DFT results

| formula | symmetry | case | functional | result |
|---|---|---|---|---|
| Sc2Ni2Ga | C2/c, No. 15 | - | DFT-r2SCAN | shear modulus μ 42.0 GPa; Young's modulus (Y) 113 GPa; Poisson ratio (ν) 0.34; mass density 5.84 g/cm3; bulk modulus (K) 116 GPa; universal anisotropy factor A_U 0.37 |
| Nb12IrGa3 | Pmmm, No. 47 | - | DFT-r2SCAN | lightness (L*) 83; CIELAB a* 0.00; b* coordinate in CIELAB colour space 4; chroma (C*_ab) 4 |
| TiSnTaSe6 | P3m1, No. 156 | lead dopant on a tin site, on 1 of 4 sublattice sites | DFT (LDA) | N(E) within ~0.4 eV of E_F 0.419 states/eV per atom |
| Ca3Ag2Ge4 | C2/m, No. 12 | - | DFT-r2SCAN | real relative permittivity (n² − k²) at 633 nm 3.5; ε_2 at 633 nm 13 |